According to LDA, ScAsS2 (C2/c) has a near-Fermi-level density of states (DOS, window half-width ≈ 0.2 eV) of 0.214 states/eV per atom.